Crystal & Symmetry & Theory & Result \\
\hline
orthorhombic LaCrSi$_2$ & Cmcm & r2SCAN & cell volume 316.2 Å³; number of atoms in the cell 16 \\
HgCd & R-3m & PBE & cell volume (hexagonal axes) 148.5 Å³; number of formula units Z 3 \\